Computed values

crystal & space group & functional & result \\
\hline
orthorhombic NiSi & Pnma & GGA-PBE & unit-cell volume (Z = 4) 97.84 Å³ \\
HgWI6 & P-1 & HSE06+D3 & volume of the unit cell 547.0 Å³; number of formula units Z 2 \\